Calculated properties

DFT (r2SCAN) gives tetragonal Ti2MnGa (space group No. 123) an E_f of -0.37 eV atom⁻¹.